PBEsol with the coupling to phonons run on hexagonal SrAuSi [P-6m2] finished: Sommerfeld coefficient γ = 5.57 mJ/(mol K²)
PBEsol with the coupling to phonons run on cubic RuPdAl2 [Fm-3m] finished: Sommerfeld coefficient γ = 4.16 mJ/(mol K²)
PBEsol with the coupling to phonons run on hexagonal LaBeSi [P-6m2] finished: Sommerfeld coefficient γ = 14.04 mJ/(mol K²)
PBEsol with the coupling to phonons run on tetragonal ThPt2B2C [I4/mmm] finished: Sommerfeld coefficient γ = 12.05 mJ/(mol K²)
PBEsol with the coupling to phonons run on CaLaAl2Si2 [P-6m2] finished: Sommerfeld coefficient γ = 11.90 mJ/(mol K²)
PBEsol with the coupling to phonons run on hexagonal RaPt [P63/mmc] finished: Sommerfeld coefficient γ = 1.03 mJ/(mol K²)
PBEsol with the coupling to phonons run on tetragonal HfCdBi [P4/nmm] finished: Sommerfeld coefficient γ = 3.61 mJ/(mol K²)
PBEsol with the coupling to phonons run on PbNbS2 [P63/mmc] finished: Sommerfeld coefficient γ = 3.17 mJ/(mol K²)
PBEsol with the coupling to phonons run on Hf3Zr3ReBi2 [P-62m] finished: Sommerfeld coefficient γ = 77.17 mJ/(mol K²)
PBEsol with the coupling to phonons run on cubic CaPdBi [F-43m] finished: Sommerfeld coefficient γ = 7.75 mJ/(mol K²)
PBEsol with the coupling to phonons run on tetragonal BaIr2C [P4/mmm] finished: Sommerfeld coefficient γ = 6.82 mJ/(mol K²)
PBEsol with the coupling to phonons run on orthorhombic Ra2PtAu [Amm2] finished: Sommerfeld coefficient γ = 5.53 mJ/(mol K²)